First-principles data

| crystal | space group | method | width of hyperbolic range [eV] | mean interband ε2 from 800 to 2500 nm |
|---|---|---|---|---|
| YIr2Ga2 | P4/nmm, No. 129 | r²SCAN | 0.00 | 29 |
| MgPd3Al6 | P21/m, No. 11 | r²SCAN | 0.00 | 36 |
| La2PdPtZn4 | Amm2 | r²SCAN | 0.00 | 33 |
| LiCa2Pt4Si3 | P-4m2, No. 115 | r²SCAN | 0.00 | 36 |
| MgMn2Ga2 | P4/mbm, No. 127 | r²SCAN | 0.00 | 42 |
| Nb12PtSn3 | Pmmm | r²SCAN | 0.00 | 58 |
| Sc2AuAl3 | Pmm2, No. 25 | r²SCAN | 0.00 | 32 |
| LaMgPdGa2 | Imm2, No. 44 | r²SCAN | 0.00 | 35 |